Calculated properties

[GGA-PBEsol] Cd3STe2 [Imm2]: effective mass of electrons = 0.06 mₑ
[r2SCAN+rVV10] KSrBiCl6 [P-31c]: principal EFG component Vzz at the Cl site = 8.62 ×10²¹ V/m², EFG asymmetry parameter η at the Cl site = 0.42, magnitude of the Cl quadrupole coupling constant = 17.0 MHz, highest ν_NQR(Cl) = 8.76 MHz
[r²SCAN] YCuS2 [P2_12_12_1]: optical dielectric constant = 7.80, ionic dielectric constant = 8.76, RI = 2.79, optical birefringence = 0.201, optical reflectivity at photon energies below Eg = 0.223, electronic polarisability = 13.3 Å³ per formula unit
[r2SCAN+rVV10] Cs3Bi2UTe6 [C2/m]: E_above_hull = 0.0 meV atom⁻¹, cohesive energy of the solid = 3.28 eV/atom, mass per unit volume = 6.16 g/cm³, SOC-corrected formation energy = -0.859 eV/atom
[r²SCAN] Ni2RhCu [P4/mmm]: G = 97.1 GPa, Young's modulus = 252 GPa, Poisson coefficient = 0.30, mass per unit volume = 10.1 g/cm³, bulk modulus (K) = 209 GPa, Ranganathan–Ostoja-Starzewski anisotropy index = 1.0
[r2SCAN+rVV10] Eu(NH3)2(BH4)2 [Pbcn]: number of 2p electrons per nitrogen atom in filled states = 4.3, occupied N 2p band center relative to the valence band maximum = -8.12 eV, number of 1s electrons per hydrogen atom in filled states = 0.7, occupied H 1s band center relative to the valence band maximum = -7.75 eV, number of 5d electrons per europium atom in filled states = 1.0, occupied Eu 5d band center relative to the valence band maximum = -6.80 eV
[r²SCAN] K2UTiN4 [P2/m]: number of 3p electrons per potassium atom in filled states = 6.0, occupied K 3p band center relative to the valence band maximum = -14.50 eV, number of 6d electrons per uranium atom in filled states = 1.9, occupied U 6d band center relative to the valence band maximum = -3.43 eV, number of 5f electrons per uranium atom in filled states = 2.6, occupied U 5f band center relative to the valence band maximum = -1.89 eV
[r²SCAN] Gd3Pd7P4 [C2/m], 155Gd Mössbauer spectrum: average isomer shift relative to the SmPd3 source = 0.50 mm/s
[r²SCAN] Ca4TlPb3 [P4/mmm]: electronic density of states at the Fermi level N(EF) = 0.41 per eV per atom
[GGA-PBEsol] CaSb2S3O [Cm] (remark: without LO-TO splitting): highest-frequency Γ mode without LO–TO splitting = 512 1/cm
[r²SCAN] Ca3Zn4Al2 [C2/m]: colour parameter L* = 84, a* (CIELAB colour) = -1, b* coordinate in CIELAB colour space = 6, C*ab = 6
[r²SCAN] LiZr2N3 [Cmcm], (010) surface plane: E_surf = 1.31 J m⁻²
[r²SCAN] KEuFeH6 [F-43m]: average QTAIM charge of K = 0.76 e, average QTAIM charge of Eu = 1.59 e, average QTAIM charge of Fe = 0.62 e, average QTAIM charge of H = -0.50 e
[r²SCAN] V5Fe6Al [Immm]: aluminum site moment = -0.06 μ_B
[r2SCAN with HSE06 band edges] Ta deposited on β-Ga2O3 (100) (remark: this method failed its lab check): n-type SBH = 0.14 eV, p-type SBH = 4.05 eV
[AM05] Cr2GaC [P6_3/mmc]: spin moment at the Cr site = 0.00 μ_B